{"compound": "TiRh2NiB", "space_group": "P4/mmm", "method": "HSE06", "remark": "without LO-TO splitting", "ω_max(Γ) [cm^-1]": 620}
{"compound": "monoclinic yttrium tantalum oxide Y5Ta2O12", "space_group": "C2/m", "method": "r²SCAN", "remark": "has imaginary modes; without LO-TO splitting", "ω_max(Γ) [cm^-1]": 770}